DFT results

Within r²SCAN, Au₃In alloyed with Pd at 5 of 18 Au positions and Sn at 1 of 6 In positions is found to have a relative volume of formation of -8.11 %, a ΔH_f of -0.267 eV/atom and a signed distance to the convex hull of competing phases (negative if stable) of -0.00033 eV/atom.